DFT results

Formula, Space group, Method, Result
CoSc6Sn2, P-62m, r2SCAN, resistivity times mean free path along worst axis 47.2 ×10⁻¹⁶ Ω m²; spin polarisation of current 20 %
BiLiS8Y4, R3m, r2SCAN+rVV10, energy above hull 69 meV/atom; cohesive energy 5.22 eV/atom; density 3.79 g/cm³; formation energy with spin-orbit coupling -1.897 eV/atom